DFT results

* In5GaP5As [P3m1]: PBEsol softest optical mode frequency at q = 0 (negative if unstable) 31.94 cm⁻¹